{"compound": "ScTaFeGe₂", "space_group": "No. 12", "method": "r2SCAN+rVV10", "unit-cell volume (20 atoms) [Å³]": 310.5}
{"compound": "VNbN", "space_group": "No. 156", "method": "PBEsol", "volume of the unit cell [Å³]": 35.70, "number of atoms in the cell": 3, "volume per atom [Å³]": 11.90}
{"compound": "Cs₅KAsI₃", "space_group": "No. 11", "method": "r2SCAN", "cell volume V [Å³]": 4300, "number of formula units Z": 8, "volume per atom [Å³]": 53.75}
{"compound": "LiTlZn₂Se₄", "space_group": "No. 121", "method": "r2SCAN+rVV10", "unit cell volume (Z = 2) [Å³]": 389.6}
{"compound": "Ni5InSn2", "space_group": "Cmmm", "method": "r2SCAN", "unit cell volume (16 atoms) [Å³]": 223.7}
{"compound": "SnS₂", "space_group": "No. 137", "method": "MACE-MPA-0+D3(BJ) (machine-learned potential)", "volume of the unit cell (Z = 2) [Å³]": 150.8}
{"compound": "A15 Ti3Ir", "space_group": "Pm-3n", "method": "optB86b-vdW", "cell volume V (8 atoms) [Å³]": 123.4}
{"compound": "HfTaSSe₃", "space_group": "No. 6", "method": "rev-vdW-DF2", "cell volume [Å³]": 134.7, "number of formula units Z": 1, "volume per atom [Å³]": 22.45}
{"compound": "V₅Ru₂Pt₃", "space_group": "No. 65", "method": "r2SCAN", "unit-cell volume [Å³]": 555.6, "number of formula units Z": 4}
{"compound": "2H-WSe2", "space_group": "P63/mmc", "method": "rev-vdW-DF2", "volume of the conventional unit cell [Å³]": 123.8, "number of formula units Z": 2}
{"compound": "kesterite Ag₂ZnGeS₄", "space_group": "No. 82", "method": "r2SCAN", "unit cell volume [Å³]": 343.5, "number of formula units Z": 2}
{"compound": "Mg₂Al₂Se₃Te₂", "space_group": "No. 164", "method": "HSE06+D3", "unit cell volume (9 atoms) [Å³]": 233.5, "volume per atom [Å³]": 25.94}
{"compound": "L12 ZrRh₃", "method": "HSE06+D3", "unit-cell volume [Å³]": 57.44, "number of formula units Z": 1, "volume per atom [Å³]": 14.36}
{"compound": "C₄H₆O₃", "space_group": "No. 14", "method": "r2SCAN+rVV10", "unit-cell volume (52 atoms) [Å³]": 430.0}
{"compound": "Cd₂SeTe", "space_group": "No. 115", "method": "LDA", "volume of the unit cell [Å³]": 118.8, "number of formula units Z": 1}
{"compound": "RuCoTiSi6", "space_group": "Imm2", "method": "PBEsol", "volume of the conventional unit cell [Å³]": 257.1, "number of formula units Z": 2}
{"compound": "HgIn₂S₄", "space_group": "No. 82", "method": "PBEsol", "unit-cell volume (14 atoms) [Å³]": 353.5}
{"compound": "YPtSn", "space_group": "P63mc", "method": "r2SCAN+SOC", "volume of the unit cell (Z = 2) [Å³]": 132.8, "volume per atom [Å³]": 22.14}
{"compound": "Re₂Pt", "space_group": "No. 62", "method": "r2SCAN", "unit cell volume (12 atoms) [Å³]": 176.0}
{"compound": "BaMnPtO₆", "space_group": "No. 149", "method": "r2SCAN", "unit cell volume (9 atoms) [Å³]": 129.6}
{"compound": "Rb₂LaYTe₄", "space_group": "No. 10", "method": "MACE-MPA-0 (machine-learned potential)", "volume of the unit cell [Å³]": 321.0, "number of atoms in the cell": 8}
{"compound": "CoCu2", "space_group": "Fm-3m", "method": "LDA", "volume of the conventional unit cell [Å³]": 151.7, "number of formula units Z": 4, "volume per atom [Å³]": 12.64}
{"compound": "CaNbVO6", "space_group": "Cm", "method": "r2SCAN+rVV10", "volume of the conventional unit cell (18 atoms) [Å³]": 230.4, "volume per atom [Å³]": 12.80}
{"compound": "Ca₃B₂N₄", "space_group": "No. 148", "method": "r2SCAN", "unit-cell volume (hexagonal axes) [Å³]": 1139, "number of atoms in the cell": 81, "volume per atom [Å³]": 14.06}